Computed values

NaMgI₃ in C2/m | r²SCAN | density 3.59 g/cm3 | E_hull (compound itself excluded from the hull) 42 meV/atom | cohesive energy of the solid 2.60 eV per atom
MnSb₄Se₇ in C2/m | r2SCAN+rVV10 | density 5.71 g/cm3 | E_hull (compound itself excluded from the hull) 14 meV/atom | cohesive energy of the solid 3.18 eV per atom
Mn₂RuGe in F4̄3m | r²SCAN | density 8.71 g/cm3 | E_hull (compound itself excluded from the hull) 35 meV/atom | cohesive energy of the solid 4.38 eV per atom | density of states at the Fermi energy 0.64 per eV per atom
LiMnTe₂ in P3m1 | GGA-PBE | density 4.32 g/cm3 | E_hull (compound itself excluded from the hull) 200 meV/atom | cohesive energy of the solid 2.89 eV per atom | density of states at the Fermi energy 0.49 per eV per atom
ScHfON in P4/mmm | r²SCAN | density 9.30 g/cm3 | E_hull (compound itself excluded from the hull) 206 meV/atom | cohesive energy of the solid 6.95 eV per atom | density of states at the Fermi energy 0.38 per eV per atom
AuCrS2 in R-3m | r2SCAN+rVV10 | density 6.87 g/cm3 | E_hull (compound itself excluded from the hull) -60 meV/atom | cohesive energy of the solid 4.17 eV per atom
Cs₂SbO₂(AsO₄) in P2₁/m | r²SCAN | density 4.80 g/cm3 | E_hull (compound itself excluded from the hull) -34 meV/atom | cohesive energy of the solid 4.15 eV per atom
CsCd₂Te₃ in P4₂/mmc | r2SCAN+rVV10 | density 5.36 g/cm3 | E_hull (compound itself excluded from the hull) 152 meV/atom | cohesive energy of the solid 2.41 eV per atom | density of states at the Fermi energy 0.23 per eV per atom